Simulation summary

Within r²SCAN with HSE06 band edges, Mo$_2$B deposited on AlGaSb$_2$ (001) (remark: this method failed its lab check) is found to have an electron barrier of 0.44 eV and a hole barrier of 0.41 eV.
TiNi$_2$Ga deposited on ZnO (000$\bar{1}$) was studied in r²SCAN with HSE06 band edges (remark: this method failed its lab check), where its electron barrier equals 0.97 eV and its hole barrier equals 1.53 eV.
Within r²SCAN+rVV10 with HSE06 band edges, La (111) in contact with HfO$_2$ (110) (polar orthorhombic hafnia structure) is found to have an electron barrier of 1.63 eV.
Within r²SCAN with HSE06 band edges, Cr3Si on InGaAs2(001) (remark: this method failed a lab check: a barrier's change between two contacts on one III–V crystal; this method failed a lab check: a barrier's change between two nitrides or other such compounds on Si or Ge) is found to have an electron barrier of -0.04 eV and a hole barrier of 0.56 eV.
Within r²SCAN with HSE06 band edges, Cu deposited on BAs (110) (remark: this method failed a lab check: a barrier's change between two contacts on one III–V crystal; this method failed a lab check: a barrier's change between two nitrides or other such compounds on Si or Ge) is found to have an electron barrier of 1.46 eV and a hole barrier of 0.302 eV.
P63/mmc ZrNi3(10-10) on Cmc21 Si2N2O(010) was studied in r²SCAN+rVV10 with HSE06 band edges (remark: this method failed a lab check: a barrier's change between two metals on one substrate), where its electron barrier equals 3.84 eV and its hole barrier equals 2.81 eV.
Within r²SCAN+rVV10 with HSE06 band edges, Fddd TiSi2(111) on Pnma GeSe(100) (remark: this method failed a lab check: a barrier's change between two metals on one substrate) is found to have an electron barrier of 0.904 eV and a hole barrier of 0.428 eV.
Within r²SCAN+rVV10 with HSE06 band edges, a film of Li (110) on BaAu$_2$P$_4$ (011) (remark: this method failed a lab check: a barrier's change between two metals on one substrate) is found to have an electron barrier of 0.0279 eV and a hole barrier of 0.739 eV.
Pm-3m ZrRu(110) on Fm-3m GeTe(100) was studied in r²SCAN+rVV10 with HSE06 band edges (remark: this method failed a lab check: a barrier's change between two metals on one substrate), where its electron barrier equals 0.37 eV and its hole barrier equals -0.09 eV.
a film of Ni (100) on MoO$_3$ (100) was studied in r²SCAN+rVV10 with HSE06 band edges (remark: this method failed a lab check: a barrier's change between two metals on one substrate), where its electron barrier equals 0.233 eV and its hole barrier equals 2.97 eV.
Within r²SCAN+rVV10 with HSE06 band edges, a film of V$_2$GaC (0001) on NaH (100) (remark: this method failed a lab check: a barrier's change between two metals on one substrate) is found to have an electron barrier of 0.46 eV and a hole barrier of 4.43 eV.
Within r²SCAN with HSE06 band edges, RhPb2 on AlGaN2(10-10) (remark: this method failed its lab check) is found to have an electron barrier of 2.22 eV and a hole barrier of 1.96 eV.